Calculated properties

Within DFT (r2SCAN), NpF4 (neptunium(IV) fluoride) (I422) is found to have a density ρ of 7.51 g/cc, an energy relative to the most stable decomposition products of 18 meV atom⁻¹ and an E_coh of 5.56 eV atom⁻¹. Measurements on NpF4 (monoclinic, ZrF4 type, C2/c) find a density of 6.8 g/cm³.
Within DFT (r2SCAN), BaNiGe (Pnma) is found to have a width of the photon-energy range with indefinite permittivity of 0.00 eV, a C* (CIE L*C*h) of 7, a CIE L* of 71, a colour coordinate a* of 0.00, a b* component in CIE L*a*b* color space of 7 and a plasma energy (minimum over polarisation directions) of 1.34 eV.
Li3ScCl6 (C2/m) was studied in DFT (r2SCAN), where its density ρ equals 2.24 g/cc, its energy relative to the most stable decomposition products equals 13 meV atom⁻¹ and its E_coh equals 3.86 eV atom⁻¹.
Within r2SCAN+rVV10, Bi2Te5O13 (P-1) is found to have a wavenumber of the lowest optical phonon at the Γ point of 43 1/cm, a highest phonon frequency at Γ with the non-analytical term correction of 805 1/cm and a smallest principal static dielectric constant of 15.34.
Within MACE-MPA-0 (machine-learned potential), Cr3Si-type V3Pt is found to have a lowest ω_opt(Γ) (< 0 if imaginary) of 75.80 1/cm.
Ba2Si (Pnma) was studied in r2SCAN+rVV10, where its magnetization M equals 0.00 μ_B/atom.
MgMnNiGa (F-43m) was studied in DFT (r2SCAN), where its lowest energy among non-FM spin configurations, referenced to FM equals 105 meV per magnetic atom.
Within PET-OMAD-S (machine-learned potential), Ag3Pd (Pm-3m) is found to have a polycrystalline shear wave velocity of 1.923 km s⁻¹ and an elastic-constant Debye temperature TD of 255.5 K.